Calculated properties

Q: What does r2SCAN+U give for MnVO3 (Cc)?
A: The μ_0M_s is 0.00 T and the FM stabilisation energy against the most favourable competing order is -8 meV per magnetic atom.

Q: What does r2SCAN+U give for MnBPO₄(OH)₂ (P3₂21)?
A: The atomic volume is 9.7 Å^3/atom.

Task: estimate the r²SCAN result for Mo5P6 (P-6m2).
Answer: magnetization M 0.00 μB/atom

Task: estimate the r²SCAN result for Cu₃POSe₃ (Cm).
Answer: centre of the most intense infrared absorption band 998 cm^-1, integrated intensity of the strongest infrared absorption band 985 km/mol, sum of infrared (IR) band intensities 2492 km/mol and maximum polar-mode LO frequency ω_LO 1019 cm^-1